Simulation summary

Formula  Space group  System  Theory  Remark  Compression modulus [GPa]
Cu2AuGa  Pmmn  -  r2SCAN meta-GGA  -  145
trigonal Mo<sub>2</sub>CrTaN<sub>4</sub>  P-3m1  lattice fixed to that of Mo<sub>2</sub>CrRuN<sub>4</sub>  r2SCAN meta-GGA  -  401
monoclinic Sr<sub>2</sub>CoN<sub>2</sub>  C2/m  -  r2SCAN meta-GGA  -  62
CaNi2As2  I4/mmm  -  r²SCAN+rVV10  -  98
Ba2SrSi6  P6/mmm  -  r2SCAN meta-GGA  -  55
hexagonal La<sub>3</sub>AuSiSe<sub>7</sub>  P6<sub>3</sub>  -  r²SCAN+rVV10  -  60
tetragonal CuAlSnTe<sub>4</sub>  I-4  -  MACE-MPA-0 (machine-learned potential)  -  28
rhombohedral NaLiTlSb  R3m  -  PET-OMat-S (machine-learned potential)  -  15
MnCu2  Pbcm  -  r2SCAN meta-GGA  -  126
monoclinic TaMoIr<sub>4</sub>Co<sub>2</sub>  C2  2/2 superlattice  PET-OMat-S (machine-learned potential)  -  284
V3B4  Immm  -  r2SCAN meta-GGA  -  292
Sn2SiGeSe8  P-1  -  rVV10  doubtful: it relaxed to a cell whose proportions differ from the given one's by over 8%  35
Cs2MnS2  Ibam  -  r²SCAN+rVV10  -  26
monoclinic La<sub>8</sub>FeNi<sub>2</sub>  C2/m  -  r2SCAN meta-GGA  -  25
orthorhombic Mn<sub>2</sub>Co<sub>2</sub>Ni<sub>2</sub>SnGe  Pmmm  -  r2SCAN meta-GGA  -  167
monoclinic ZrTa<sub>2</sub>W<sub>8</sub>  C2/m  -  PET-MAD-S 1.6 (machine-learned potential)  -  199